First-principles data

MACE-MPA-0 (machine-learned potential) predicts that Hf1 O8 Si3 (C222) has a unit-cell volume (24 atoms) of 241.9 Å³ and a volume per atom of 10.08 Å³. PBE predicts that O2 W1 Zr1 (P$\bar{6}$) has a unit-cell volume (12 atoms) of 145.3 Å³.